First-principles data

compound	space group	system	functional	remark	result	measured
Hf6ZrNbN8	Cm	point defect V_N^{0} (site 7 of 8), supercell size: 48 atoms	DFT-r2SCAN	doubtful: the cells may differ in a second way, such as a distortion that only some of them made, so their differences needn't come from the stated change	maximum displacement of a host atom from its unrelaxed position 0.135 Å	-
La15Cu16InO16S16	I4mm	-	DFT-HSE06	-	calculated Eg (with SOC) 1.57 eV	-
Mg2Pt3Si	R-3m	-	SevenNet-l3i5 (machine-learned potential)	-	wavenumber of the lowest-lying optical phonon at the Brillouin zone centre (negative if imaginary) -36.91 cm-1	-
Na2Cu2ZrSe4	C2/m	-	DFT-r2SCAN	-	formation enthalpy -1.1 eV/atom	-
Ta2O5	C2/m	(010) surface, ending in Ta2O5 over Ta2O5, from the bulk band edges	DFT-r2SCAN	-	surface electron affinity χ 4.1 eV	Ta2O5 (phase not stated): surface electron affinity 3.3 eV
beta-Pb3(PO4)2	R-3m	-	DFT-HSE06	-	calculated E_gap 4.6 eV	-
TeSe	P1	-	r2SCAN + spin-orbit coupling	The undoped crystal's own electrons and holes change the coefficient by 10 μV/K or more up to 10¹⁸ per cm³ at 600 K and up to 10¹⁹ at 900 K, and the second set's often at heavier doping and lower temperature too. Those values hang on the gap, and on giving electrons and holes the same relaxation time. r2SCAN usually makes a gap too narrow. HSE06 gives these bands a gap of 0.86 eV	intrinsic σ/τ at 300 K 4.9e-05 ×10¹⁸ per Ω m s; intrinsic σ/τ at 600 K 0.030 ×10¹⁸ per Ω m s; intrinsic σ/τ at 900 K 0.37 ×10¹⁸ per Ω m s	-
Tl2HfSe3	P2_1/m	vanadium at the Hf position, in the growth regime where the defect forms most readily	r2SCAN+rVV10 with HSE06 band edges	further charges may be stable	charge-state -1 formation energy (EF at the VB maximum) 0.55 eV; charge-state -2 formation energy (EF at the VB maximum) 0.98 eV	-